Compound & Symmetry & Theory & Volume [Å³/atom] \\
\hline
WMo$_{4}$ & C2/m, monoclinic & r2SCAN & 15.7 \\
Cs$_{4}$Au$_{2}$PAs & Amm2, orthorhombic & r2SCAN & 36.1 \\